Calculated properties

Formula  Symmetry  Method  Result
Mg3Ag2Al  Fd-3m  r2SCAN  average Mg Bader charge 1.41 e; average Ag Bader charge -2.47 e; average Al Bader charge 0.70 e
Sb2OSe2  C2/m  r²SCAN+rVV10  average Sb Bader charge 1.35 e; average O Bader charge -1.29 e; average Se Bader charge -0.71 e
NaInThBr6  P-31c  r²SCAN+rVV10  average Na Bader charge 0.87 e; average In Bader charge 0.79 e; average Th Bader charge 2.46 e; average Br Bader charge -0.69 e
Ba2InMoO6  I4/mmm  r²SCAN+U  average Ba Bader charge 1.59 e; average In Bader charge 1.99 e; average Mo Bader charge 2.64 e; average O Bader charge -1.30 e
Hf3Cu2Zn7  R-3m  r2SCAN  average Hf Bader charge 1.28 e; average Cu Bader charge -0.50 e; average Zn Bader charge -0.41 e
ErZn3  Pnma  r2SCAN  average Er Bader charge 1.53 e; average Zn Bader charge -0.51 e
Ti5GaSn2  I4/mcm  r2SCAN  average Ti Bader charge 0.97 e; average Ga Bader charge -1.43 e; average Sn Bader charge -1.72 e
Sc5Zr5Sn6  Amm2  r2SCAN  average Sc Bader charge 1.37 e; average Zr Bader charge 1.00 e; average Sn Bader charge -1.98 e
Na3SrEu2Sb3  Amm2  r²SCAN+rVV10  average Na Bader charge 0.77 e; average Sr Bader charge 1.37 e; average Eu Bader charge 1.26 e; average Sb Bader charge -2.07 e
Ni4InSn6  I-42m  r2SCAN  average Ni Bader charge -0.38 e; average In Bader charge 0.25 e; average Sn Bader charge 0.21 e
MgZr2  I4/mmm  r2SCAN  average Mg Bader charge 1.02 e; average Zr Bader charge -0.45 e
Rh2SnAs  P21/c  r2SCAN  average Rh Bader charge -0.38 e; average Sn Bader charge 0.70 e; average As Bader charge 0.07 e
Ta5RuRh4  P4/mmm  r2SCAN  average Ta Bader charge 1.11 e; average Ru Bader charge -1.13 e; average Rh Bader charge -1.10 e
RbSr2IO6  P21/c  r2SCAN  average Rb Bader charge 0.85 e; average Sr Bader charge 1.65 e; average I Bader charge 3.63 e; average O Bader charge -1.30 e
4H-SiC  P63mc  r2SCAN  average Si Bader charge 2.88 e; average C Bader charge -2.88 e
YTa3Se6  P6322  r2SCAN  average Y Bader charge 1.92 e; average Ta Bader charge 1.43 e; average Se Bader charge -1.04 e
Ti4In5Al2  P2/m  r2SCAN  average Ti Bader charge 0.96 e; average In Bader charge -0.55 e; average Al Bader charge -0.55 e
Mn3FeRh2As3  Amm2  r2SCAN  average Mn Bader charge 0.94 e; average Fe Bader charge 0.37 e; average Rh Bader charge -0.49 e; average As Bader charge -0.73 e
C12H15ClN2OS  P-1  r²SCAN+rVV10  average C Bader charge 0.24 e; average H Bader charge 0.07 e; average O Bader charge -1.12 e; average N Bader charge -1.32 e; average S Bader charge 0.04 e; average Cl Bader charge -0.28 e
Mg3Pd3Ga  R-3m  r2SCAN  average Mg Bader charge 1.55 e; average Pd Bader charge -1.59 e; average Ga Bader charge 0.12 e
Ti8WSb2  Immm  r2SCAN  average Ti Bader charge 0.80 e; average W Bader charge -2.57 e; average Sb Bader charge -1.91 e
L12 Mg3In  Pm-3m  r2SCAN  average Mg Bader charge 1.13 e; average In Bader charge -3.38 e
Ti2Pd3  C2/m  r2SCAN  average Ti Bader charge 1.40 e; average Pd Bader charge -0.94 e
Nb5W4Rh  P4/mmm  r2SCAN  average Nb Bader charge 0.80 e; average W Bader charge -0.70 e; average Rh Bader charge -1.20 e
La5Si2Te2  Cmce  r²SCAN+rVV10  average La Bader charge 1.23 e; average Si Bader charge -1.66 e; average Te Bader charge -1.41 e
CdAlCl4  P-1  r²SCAN+rVV10  average Cd Bader charge 0.68 e; average Al Bader charge 2.46 e; average Cl Bader charge -0.78 e
Ti6Pd5Ge  Cmmm  r2SCAN  average Ti Bader charge 1.24 e; average Pd Bader charge -1.28 e; average Ge Bader charge -1.01 e
C16H24Cl2N2O4  P-1  r²SCAN+rVV10  average C Bader charge 0.32 e; average H Bader charge 0.11 e; average O Bader charge -1.22 e; average N Bader charge -1.13 e; average Cl Bader charge -0.29 e